First-principles data

With r2SCAN+rVV10, we obtain for monoclinic Zn₃In₂F₈ (No. 12) a unit cell volume of 428.2 Å³, a number of atoms in the cell of 26 and a volume per atom of 16.47 Å³. Calculations on Ra3Ti2S7 (I4/mmm) with r2SCAN+rVV10 yield a volume of the unit cell of 597.6 Å³, a number of atoms in the cell of 24 and a volume per atom of 24.90 Å³.